* rhombohedral S2W: HSE06 + SOC undoped Seebeck coefficient with scattering by density of states (900 K) 504 μV/K
* MgGa2Te4 (I-4): HSE06 + SOC undoped Seebeck coefficient with scattering by density of states (900 K) -387 μV/K
* orthorhombic calcium magnesium bismuth antimonide Ca2MgBiSb (Cmc2_1): HSE06 + SOC undoped Seebeck coefficient with scattering by density of states (300 K) 376 μV/K, undoped Seebeck coefficient with scattering by density of states (600 K) 144 μV/K, undoped Seebeck coefficient with scattering by density of states (900 K) 63 μV/K
* rhombohedral GeInSe (R-3m): r2SCAN + SOC (remark: The undoped crystal's own electrons and holes change the coefficient by 10 μV/K or more up to 10¹⁸ per cm³ at 600 K and up to 10¹⁹ at 900 K, and the second set's often at heavier doping and lower temperature too. Those values hang on the gap, and on giving electrons and holes the same relaxation time. r2SCAN usually makes a gap too narrow. HSE06 gives these bands a gap of 0.71 eV) undoped Seebeck coefficient with scattering by density of states (300 K) -679 μV/K, undoped Seebeck coefficient with scattering by density of states (600 K) -346 μV/K, undoped Seebeck coefficient with scattering by density of states (900 K) -235 μV/K
* orthorhombic AsInSe (Pnma): HSE06 + SOC undoped Seebeck coefficient with scattering by density of states (600 K) -989 μV/K, undoped Seebeck coefficient with scattering by density of states (900 K) -682 μV/K
* rhombohedral LaMg3Bi3 intermetallic (R-3): HSE06 + SOC undoped Seebeck coefficient with scattering by density of states (300 K) 773 μV/K, undoped Seebeck coefficient with scattering by density of states (600 K) 406 μV/K, undoped Seebeck coefficient with scattering by density of states (900 K) 278 μV/K
* orthorhombic dysprosium molybdenum boride DyMoB4 (Pbam): r2SCAN + SOC (remark: The undoped crystal's own electrons and holes change the coefficient by 10 μV/K or more up to 10¹⁸ per cm³ at 300 K, up to 10¹⁹ at 600 K and up to 10²⁰ at 900 K, and the second set's often at heavier doping and lower temperature too. Those values, of which some even have their sign reversed, hang on the gap, and on giving electrons and holes the same relaxation time. r2SCAN usually makes a gap too narrow. In the DFT code and without spin-orbit coupling, HSE06 gives these bands a gap of 0.49 eV) undoped Seebeck coefficient with scattering by density of states (300 K) 138 μV/K, undoped Seebeck coefficient with scattering by density of states (600 K) 122 μV/K, undoped Seebeck coefficient with scattering by density of states (900 K) 96 μV/K
* rhombohedral BiSbTe3 (R3m): HSE06 + SOC undoped Seebeck coefficient with scattering by density of states (300 K) 39 μV/K, undoped Seebeck coefficient with scattering by density of states (600 K) -44 μV/K, undoped Seebeck coefficient with scattering by density of states (900 K) -72 μV/K